Calculated properties

spinel cadmium chromite (#227) | r²SCAN+U | net magnetization 0.87 T
orthorhombic Ca<sub>2</sub>Rh<sub>4</sub>Sn<sub>3</sub> (#64) | r2SCAN | Ca 3d projected DOS at the Fermi level (states/eV per Ca atom) 0.18 | Rh 4d projected DOS at the Fermi level (states/eV per Rh atom) 0.43 | Sn 5s projected DOS at the Fermi level (states/eV per Sn atom) 0.054 | Sn 5p projected DOS at the Fermi level (states/eV per Sn atom) 0.31
hexagonal Na<sub>6</sub>MnO<sub>4</sub> (#186) | r²SCAN+U and HSE06 | elastic stiffness C11 92.7 GPa | elastic stiffness C12 51.9 GPa | elastic stiffness C13 31.6 GPa | elastic stiffness C33 109 GPa | elastic stiffness C44 26.9 GPa
Ca4Al2Si2O11 (C2), electrons | r²SCAN+SOC | S (300 K, doping 1e+18 cm⁻³) -408 uV/K | S (300 K, doping 1e+19 cm⁻³) -217 uV/K | S (300 K, doping 1e+20 cm⁻³) -72 uV/K | S (300 K, doping 1e+21 cm⁻³) -29 uV/K